Task: estimate the r²SCAN, with independent particles result for Sn4TiO10 (P-1) (gap: own, wavelength: 633, pitch: 285, height: 316).
Answer: optical constant n of the film at a wavelength of 633 nm 2.21 and film extinction coefficient at 633 nm 0.00